| Compound | Case | Method | Remark | Effective on-site correlation energy U at charge 0 [eV] |
|---|---|---|---|---|
| a-O$_{66.67}$Zr$_{16.67}$Si$_{16.67}$ | Sb at the Si position, average over sites | HSE | this method failed its lab check; a learned potential made the glass | -1.07 |